Simulation summary

When Re2Al [I4/mmm] is calculated with DFT (PBE), the total magnetic moment per formula unit is 0.00 μB.

We ran HISS on Co3PtNi2 [#156] (remark: another spin order may be lower) and found that its magnetic moment is 7.52 μB per formula unit.

We ran r2SCAN meta-GGA on YFe4Ni3O12 [#204] and found that its magnetic moment is 20.44 μB per formula unit.

We ran r2SCAN meta-GGA on CsSnI3 [#47] and found that its magnetic moment is 0.00 μB/formula unit.

We ran r2SCAN meta-GGA on Co3Pt4Si [#65] (remark: the magnetic order is undecided) and found that its net magnetic moment per formula unit is 6.3 μB.

When ScIBr [#2] is calculated with r2SCAN+rVV10, the total magnetic moment is 0.00 μB per formula unit.

When Hg3BeS4 [#31] is calculated with r2SCAN+rVV10, the net magnetic moment is 0.00 μB per formula unit.

We ran DFT (PBEsol) on SrRh4Zn6 [#187] and found that its net magnetic moment is 0.00 μB per formula unit.

We ran r2SCAN meta-GGA on VFe3N [#123] (remark: doubtful) and found that its net moment is 5.88 μB per formula unit.

We ran r2SCAN+rVV10 on RbSF5 [#62] and found that its net moment is 0.00 μB/formula unit.

We ran r2SCAN meta-GGA on Ni9In2Sn [P4/mmm] and found that its magnetic moment per formula unit is 2.13 μB.

We ran r2SCAN meta-GGA on CeMnNi4 [#216] and found that its total spin moment is 5.02 μB per formula unit.

When Sr2OI2 [#72] is calculated with r2SCAN meta-GGA, the magnetic moment is 0.00 μB/formula unit.

We ran r2SCAN meta-GGA on Sc3GeS2 [Immm] and found that its total magnetic moment is 0.00 μB/formula unit.

When Ag3PO4 [#8] is calculated with r2SCAN meta-GGA, the magnetic moment is 0.00 μB/formula unit.

We ran r2SCAN+rVV10 on SnO2 [#217] and found that its total spin moment is 0.00 μB per formula unit.